{"compound": "Mo₂SbS₂", "space_group": "P2₁/m", "method": "r2SCAN", "volume of the unit cell [Å³]": 192.0, "number of formula units Z": 2, "volume per atom [Å³]": 19.20}
{"compound": "Cr₃Si", "space_group": "Pm-3n", "method": "PBEsol", "unit cell volume (8 atoms) [Å³]": 89.41}
{"compound": "KSO₃F·H₂O", "space_group": "Cc", "method": "r2SCAN+rVV10", "unit cell volume [Å³]": 464.8, "number of formula units Z": 4}
{"compound": "Sc₃NiRh", "space_group": "P2₁/m", "method": "r2SCAN", "cell volume V [Å³]": 185.4, "number of formula units Z": 2, "volume per atom [Å³]": 18.54}
{"compound": "Cd₇MgSeTe₇", "space_group": "R3m", "method": "PBEsol", "cell volume (hexagonal axes) [Å³]": 1600, "number of atoms in the cell": 48}
{"compound": "Lu₆O₃N₂", "space_group": "C2/m", "method": "PBEsol", "volume of the unit cell (Z = 2) [Å³]": 307.3}
{"compound": "SrCa₆Cd", "space_group": "P4/mmm", "method": "LDA", "cell volume (Z = 1) [Å³]": 274.3}
{"compound": "RbNaF₂", "space_group": "P4/mmm", "method": "LDA", "volume of the unit cell [Å³]": 69.27, "number of atoms in the cell": 4, "volume per atom [Å³]": 17.32}
{"compound": "PbTiS₃", "space_group": "Pnma", "method": "r2SCAN", "cell volume [Å³]": 442.0, "number of formula units Z": 4}
{"compound": "Sc₂GeTe", "space_group": "P6₃/mmc", "method": "LDA", "unit cell volume (Z = 2) [Å³]": 174.8}
{"compound": "NaCl", "space_group": "P6₃/mmc", "method": "PBE", "cell volume V (Z = 2) [Å³]": 112.0, "volume per atom [Å³]": 28.00}
{"compound": "TiW₂O₇", "space_group": "P2₁", "method": "r2SCAN+U+rVV10", "unit-cell volume (Z = 4) [Å³]": 453.2}
{"compound": "β-WP₂", "method": "r2SCAN", "unit-cell volume [Å³]": 177.5, "number of formula units Z": 4}
{"compound": "Al₂PAs", "space_group": "P2₁/m", "method": "r2SCAN", "unit cell volume [Å³]": 179.2, "number of formula units Z": 2}
{"compound": "Ge₄Si", "space_group": "C2/m", "method": "GFN1-xTB (tight binding)", "volume of the unit cell [Å³]": 477.4, "number of atoms in the cell": 20}
{"compound": "HfGeSi2O8", "space_group": "Immm", "method": "PBEsol", "volume of the conventional unit cell (24 atoms) [Å³]": 225.9}
{"compound": "MgBeZn₂Te₄", "space_group": "P3m1", "method": "PBEsol", "unit cell volume [Å³]": 221.4, "number of atoms in the cell": 8, "volume per atom [Å³]": 27.68}
{"compound": "Gd₂O₃", "space_group": "C2/m", "method": "r2SCAN", "cell volume (Z = 24) [Å³]": 1732, "volume per atom [Å³]": 14.43}
{"compound": "PbLa₂CoO₆", "space_group": "P2₁/c", "method": "r2SCAN", "unit cell volume (20 atoms) [Å³]": 274.0, "volume per atom [Å³]": 13.70}
{"compound": "La₂YLuO₆", "space_group": "P3m1", "method": "r2SCAN", "volume of the conventional unit cell (10 atoms) [Å³]": 146.2, "volume per atom [Å³]": 14.62}
{"compound": "Zr₃Mn₃Ir₃Si₂Ge", "space_group": "Imm2", "method": "r2SCAN", "unit cell volume [Å³]": 347.7, "number of atoms in the cell": 24}
{"compound": "Cd₃ZnTe₄", "space_group": "P3m1", "method": "PET-OMat-S (machine-learned potential)", "volume of the unit cell [Å³]": 277.1, "number of formula units Z": 1, "volume per atom [Å³]": 34.64}
{"compound": "BaCd₂", "space_group": "P6/mmm", "method": "HSE06", "remark": "doubtful: it relaxed to a cell whose proportions differ from the given one's by over 8%", "volume of the unit cell [Å³]": 103.4, "number of formula units Z": 1}
{"compound": "Zn₃SSeTe", "space_group": "Imm2", "method": "HSE06", "unit-cell volume [Å³]": 286.5, "number of atoms in the cell": 12, "volume per atom [Å³]": 23.87}
{"compound": "Ti₂VSi₂Ge", "space_group": "Cmmm", "method": "PBEsol", "volume of the conventional unit cell [Å³]": 168.5, "number of atoms in the cell": 12, "volume per atom [Å³]": 14.05}
{"compound": "IrZn2Sb", "space_group": "Cmcm", "method": "r2SCAN+rVV10", "volume of the unit cell [Å³]": 281.0, "number of atoms in the cell": 16}
{"compound": "NbW₆", "space_group": "C2/m", "method": "PBE", "cell volume (Z = 2) [Å³]": 228.6, "volume per atom [Å³]": 16.33}
{"compound": "Ag₂HgSnSe₄", "space_group": "I-42m", "method": "rev-vdW-DF2", "unit-cell volume (16 atoms) [Å³]": 465.2}
{"compound": "BaAlF₆", "space_group": "Fm-3m", "method": "WC", "conventional cell volume (32 atoms) [Å³]": 677.1}
{"compound": "Mg₃MnNi₅", "space_group": "P-3m1", "method": "r2SCAN", "conventional cell volume [Å³]": 240.5, "number of formula units Z": 2}
{"compound": "Sr₂SiN₂", "space_group": "Cmce", "method": "r2SCAN", "unit cell volume [Å³]": 728.4, "number of formula units Z": 8}
{"compound": "CsNiICl₂", "space_group": "P4/mmm", "method": "r2SCAN+U+rVV10", "unit cell volume (Z = 1) [Å³]": 138.8}